First-principles data

- Mg3Cu2 (P-3m1): PBEsol resistivity times mean free path, ρλ (along c) 7.816 10⁻¹⁶ Ω m²
- La2CdCuSi2 (P-6m2): PBEsol resistivity times mean free path, ρλ (along c) 20.88 10⁻¹⁶ Ω m², Poisson's ratio (Hill average) 0.289, longitudinal speed of sound in a polycrystal 4.548 km/s, transverse speed of sound in a polycrystal 2.477 km/s, elastic Debye temperature 291.7 K
- YO (P63/mmc): PBEsol resistivity times mean free path, ρλ (along c) 6.879 10⁻¹⁶ Ω m²
- YSi2Ge2 (P-3m1): PBEsol resistivity times mean free path, ρλ (along c) 15.27 10⁻¹⁶ Ω m²
- BaRuP (P4/nmm), keeping the SrRuP lattice: r2SCAN resistivity times mean free path, ρλ (along c) 22.06 10⁻¹⁶ Ω m²
- Ta<sub>2</sub>VC<sub>2</sub> (R-3m): PBEsol resistivity times mean free path, ρλ (along c) 10.47 10⁻¹⁶ Ω m²
- Zn2LaInSi (I4mm): PBEsol resistivity times mean free path, ρλ (along c) 31.52 10⁻¹⁶ Ω m², elastic constant C11 122.1 GPa, elastic constant C12 47.59 GPa, elastic constant C13 66.14 GPa, elastic constant C33 114.4 GPa, elastic constant C44 -36.94 GPa
- Y<sub>2</sub>InS (R-3m), keeping the Sc<sub>2</sub>InS lattice: r2SCAN resistivity times mean free path, ρλ (along c) 18.20 10⁻¹⁶ Ω m²